DFT results

Task: estimate the SevenNet-0 (machine-learned potential) result for TaNbN2 [#187].
Answer: cell volume (4 atoms) 44.08 Å³ and volume per atom 11.02 Å³

Task: estimate the r²SCAN-L result for K2SnSeTe [#11].
Answer: cell volume 391.2 Å³ and number of atoms in the cell 10

Q: What does DFT (r2SCAN) give for La4YZr3Bi2Sb2 [#5]?
A: The volume of the conventional unit cell is 710.9 Å³ and the number of atoms in the cell is 24.

Q: What does vdW-DF3-opt1 give for HfTiOS [#160]?
A: The volume of the unit cell (hexagonal axes, Z = 3) is 156.4 Å³.